Computed values

formula; space group; theory; result
Au2BeSiTe4; I-42m, No. 121; MACE-MPA-0 (machine-learned potential); volume of the unit cell (Z = 2) 454.4 Å³
B2 CoFe; -; r²SCAN; "volume of the unit cell (2 atoms) 22.86 Å³; volume per atom 11.43 Å³"